DFT results

We ran r2SCAN+U+rVV10 on In2CrF6 (C2/m) and found that its density of states at the Fermi level is 0.046 per eV per atom.

We ran r2SCAN on TiPd2Cu (P4/mmm) and found that its density of states at the Fermi level is 0.44 per eV per atom.

We ran r2SCAN on Sr2Mn2P2N (C2/m) and found that its density of states at the Fermi level is 0.21 per eV per atom.

When LaMgRh2Ga2 (P-3m1) is calculated with r2SCAN, the density of states at the Fermi level is 0.38 per eV per atom.

We ran r2SCAN on ZrNb2Ru3 (P4/mmm) and found that its density of states at the Fermi level is 0.91 per eV per atom.

We ran r2SCAN on Ir7Pt (Fm-3m) and found that its density of states at the Fermi level is 1.00 per eV per atom.

When Co3Si (Pmmn) is calculated with r2SCAN, the density of states at the Fermi level is 1.11 per eV per atom.

When ordered Sc3Se0.5S1.5 (P21/m) is calculated with r2SCAN, the density of states at the Fermi level is 0.47 per eV per atom.